Calculated properties

Calculations on Ti3Ir2Pd [P4/mmm] with DFT (r2SCAN) yield a λ_dip (reflectance) of 620 nm and a reflectivity at the dip of 50 %. Calculations on a (100)-oriented surface of Cu2InGaSe2Te2 [C2] (5.9 Å film) with DFT-PBEsol yield a surface electron affinity (EA) of 3.9 eV. Calculations on Ba3In2O6 [I4/mmm] (+1.5% shear strain between [110] and [001]) with hybrid DFT (HSE06) yield an average distance from each atom to its closest neighbor of 2.245 angstrom, a shortest center-to-vertex distance in the Ba coordination polyhedron of 2.557 angstrom and a distance from barium to the furthest atom in its first coordination sphere of 2.786 angstrom. Calculations on LiScPtSn [F-43m] (+1% biaxial strain in the (001) plane) with DFT (LDA) yield an average volume per atom of 16 A^3/atom. Calculations on the F-43m GaAs (110)/R-3m KDyS2 (10-14) interface with r2SCAN+rVV10 yield a work of separation (WoS) of 0.54 J m⁻², a shortest distance across the interface of 2.43 angstrom and an interfacial dipole energy of 1.34 eV. With DFT (r2SCAN), we obtain for Sr2Ag3AlGe4 [P-4m2] a modulus of the aluminum nuclear quadrupole coupling e²Qq/h of 3.85 MHz and a highest zero-field quadrupole resonance frequency of the Al nuclei of 1.16 MHz. With r2SCAN+rVV10, we obtain for CsN2H5S2O6 [P2_12_12_1] an average Bader volume of Cs of 36.1 Å³, an average Bader volume of N of 14.6 Å³, an average Bader volume of H of 2.4 Å³, an average Bader volume of S of 4.0 Å³ and an average Bader volume of O of 17.9 Å³. With DFT (r2SCAN), we obtain for BaPbBr2F2 [P4mm] an electric field gradient V_zz at F of 3.14 ×10²¹ V/m² and an asymmetry parameter of the electric field gradient at F of 0.58. Calculations on ZnMoO4 [P2_1/c] with DFT (r2SCAN) yield a one-dimensional rms displacement of Zn atoms at 298 K of 0.107 angstrom, a one-dimensional rms displacement of Mo atoms at 298 K of 0.100 angstrom and a one-dimensional rms displacement of O atoms at 298 K of 0.131 angstrom. With DFT (r2SCAN), we obtain for Na2CaV4O12 [P4/nbm] (at 300 K) a third-order anharmonic force in classically sampled thermal configurations as a percent of the harmonic force of 15, a % of heat-carrying phonon scattering from 4ph processes of 16 and a percentage of κ_lat carried by phonon coherences of 26. Calculations on LaAg10Al2 [Fmmm] with DFT (r2SCAN) yield an absorption cross section per unit volume of a small sphere in water from 400 to 700 nm of 25 μm²/μm³ and an absorption cross section per unit volume of a small sphere in water from 700 to 1350 nm of 3.0 μm²/μm³. Calculations on S on O's site in Dy(IO3)3 [P21/c] (site 4e at 0.37 0.66 0.05, in equilibrium with the phases into which the crystal would decompose) with r2SCAN with HSE06 band edges (remark: further charges may be stable) yield an energy of defect formation with the Fermi level at the gap centre of 8.30 eV. Calculations on Co2(OH)3Br [C2/m] with r2SCAN+U yield a dE_g/dP of -21.9 meV/GPa, a theoretical volume deformation potential of the band gap a_V of 1.35 eV, a theoretical slope of the minimum direct gap vs. ln(V/V_0) of 1.28 eV, a fractional change in magnetic moment per fractional change in volume of 0.03 and a modulus of hydrostatic compression of 61.5 GPa. Calculations on MgMo2O2(PO4)2 [P-1] with r2SCAN+U yield an average Bader volume of Mg of 4.6 Å³, an average Bader volume of Mo of 11.2 Å³, an average Bader volume of P of 2.8 Å³ and an average Bader volume of O of 14.7 Å³. With MACE-MPA-0 (machine-learned potential), we obtain for aluminum at the arsenic position (Al_As) (4-fold site) in Sr2MgRh4As3 [C222] (1 in 9) a substitution energy of 0.3 eV. Calculations on Mn9CoGe4 [I222] with DFT (r2SCAN) yield a largest atomic magnetic moment of 3.73 Bohr magnetons, a μ_0M of 0.09 T, a spin polarization ratio at the Fermi energy (absolute value) of 3 % and an energy gain of the FM state over the most stable alternative spin configuration of -93 meV per magnetic atom. With PET-OMat-S (machine-learned potential), we obtain for SrAu5Zn [I-4m2] a wavenumber of the lowest-lying optical phonon at the Brillouin zone centre (negative if imaginary) of 24.82 1/cm. Calculations on Cu2Sc2STe3 [C2] (+1.5% biaxial strain in the (100) plane) with r2SCAN+D3(BJ) yield an energy relative to the unstrained structure of 3.057 meV atom⁻¹ and an average in-plane stress (tensile positive) of 1.403 GPa. Calculations on NaLaP2Se6 [P-1] with r2SCAN+rVV10 yield a mean net atomic charge of Na from Bader analysis of 0.88 e, a mean net atomic charge of La from Bader analysis of 1.87 e, a mean net atomic charge of P from Bader analysis of 0.41 e and a mean net atomic charge of Se from Bader analysis of -0.59 e. Calculations on Na2MnGe2Se6 [I4/mcm] with r2SCAN+rVV10 yield a Pugh ratio (K/G) of 1.88, a speed of longitudinal sound waves of 2.95 km/s, a v_t of 1.65 km/s, an average acoustic velocity of 1.83 km/s, a characteristic Debye temperature Θ of 185 K and a lower limit of lattice thermal conductivity of 0.40 W/m-K. Calculations on Cu2MnPaO6 [P1] with r2SCAN+U yield an electron effective mass at 8° from the b axis of 4.7 m_e, a conduction-band effective mass at 17° from the normal to the (001) plane of 16 m_e and an electron effective mass at 5° from the normal to the bc plane of 44 m_e. Calculations on AuGaSe2 [I-42m] with r2SCAN+rVV10 yield an energy separation ΔE to the next valence band of 0.00 eV. With DD-RSH-CAM, we obtain for nickel at the lithium position (Ni_Li) in Li2CdSiS4 [Pmn2_1] a (+/0) thermodynamic transition level above the valence band edge of 3.63 eV and a (+/0) thermodynamic transition level below the conduction band edge of 1.13 eV. Calculations on RbK2AmV2O8 [P-3m1] with hybrid DFT (HSE06) yield a theoretical energy gap of 3.1 eV.